Computed values

We ran r²SCAN+rVV10 with HSE06 band edges on AgCuAl$_2$Te$_4$ (#121) (remark: only lower bounds) and found that its Fermi-level limit for hole doping measured upward from the top of the valence band is -0.32 eV and its n-type doping limit below the CBM is 0.80 eV.
When Ca2ZnN2 (I4/mmm) is calculated with r²SCAN with HSE06 band edges, the Fermi-level limit for hole doping measured upward from the top of the valence band is 0.42 eV and the n-type doping limit below the CBM is -0.99 eV.
When Zn3InGaO6 (R3m) is calculated with r²SCAN with HSE06 band edges, the Fermi-level limit for hole doping measured upward from the top of the valence band is 1.72 eV and the n-type doping limit below the CBM is -0.27 eV.
When Na2CuH3 (Cmce) is calculated with r²SCAN with HSE06 band edges (remark: only lower bounds), the Fermi-level limit for hole doping measured upward from the top of the valence band is 0.61 eV and the n-type doping limit below the CBM is 1.26 eV.
We ran r²SCAN with HSE06 band edges on MgSiP$_2$ (#33) and found that its Fermi-level limit for hole doping measured upward from the top of the valence band is 0.35 eV and its n-type doping limit below the CBM is 0.12 eV.
When LiAsF$_6$ (#148) is calculated with r²SCAN with HSE06 band edges (remark: only lower bounds), the Fermi-level limit for hole doping measured upward from the top of the valence band is 0.76 eV and the n-type doping limit below the CBM is 1.91 eV.
When GaAl$_2$N$_3$ (#9) is calculated with r²SCAN with HSE06 band edges, the Fermi-level limit for hole doping measured upward from the top of the valence band is 0.30 eV and the n-type doping limit below the CBM is -0.58 eV.
We ran r²SCAN with HSE06 band edges on ilmenite-type ZnTiO3 (R-3) and found that its Fermi-level limit for hole doping measured upward from the top of the valence band is 2.01 eV and its n-type doping limit below the CBM is 0.74 eV.